Simulation summary

With r2SCAN, we obtain for YIn2N3 (P-3m1) a unit cell volume of 79.62 Å³, a number of formula units Z of 1 and a volume per atom of 13.27 Å³.
Calculations on Ge3C (P21/m) with GFN1-xTB (tight binding) yield a unit cell volume (Z = 2) of 148.5 Å³.
With r2SCAN+U, we obtain for Rb2NaCeF6 (I4/m) a unit cell volume (20 atoms) of 366.8 Å³.
With WC, we obtain for Co4HfZrSi4 (Cmmm) a unit cell volume of 263.6 Å³ and a number of formula units Z of 2.
With rev-vdW-DF2, we obtain for WSi15F64 (P-43m) a unit cell volume of 1281 Å³, a number of formula units Z of 1 and a volume per atom of 16.01 Å³.
With r2SCAN, we obtain for Cu3Al (R-3m) a unit cell volume (hexagonal axes, Z = 3) of 148.3 Å³ and a volume per atom of 12.36 Å³.
With r2SCAN, we obtain for BaSrTaMoO6 (P63/mmc) a unit cell volume (Z = 4) of 544.8 Å³ and a volume per atom of 13.62 Å³.
Calculations on Ag2Cu5 (I4/mmm) with MACE-MPA-0 (machine-learned potential) yield a unit cell volume (Z = 2) of 193.0 Å³.